Simulation summary

[r²SCAN] Ti-Pd-Sn compound Ti3Pd6Sn (P-1, #2): energy above hull = 77 meV/atom, cohesive energy = 4.76 eV/atom, states at Fermi level = 0.57 per eV per atom, unenhanced Sommerfeld coefficient = 13.4 mJ/(mol K²), density = 9.54 g/cm³, formation energy with spin-orbit coupling = -0.569 eV/atom